Computed values

r2SCAN+rVV10 predicts that FrCuPuS3 (space group Cmcm) has a ⟨V_Bader⟩(Fr) of 40.1 Å^3, a ⟨V_Bader⟩(Cu) of 13.4 Å^3, a ⟨V_Bader⟩(Pu) of 18.5 Å^3 and a ⟨V_Bader⟩(S) of 29.0 Å^3.
HSE06 hybrid DFT gives Fr₂RbBiH₂F₄ (space group I4/mmm, tetragonal) a calculated lowest direct bandgap of 3.366 eV.
r2SCAN meta-GGA gives the Nb 3d core level of CuNbN2 (space group R-3m) (reference: niobium, in space group 229) a core-level binding energy referenced to the VBM of 205.04 eV, a binding energy shift ΔEB of 2.74 eV, an initial-state shift of 2.08 eV and a final-state part of the XPS binding energy shift of 0.65 eV.
r2SCAN meta-GGA gives FeRh₂Pt (space group Pmm2, orthorhombic) an EFG tensor eigenvalue Vzz for Fe of 0.68 ×10²¹ V/m².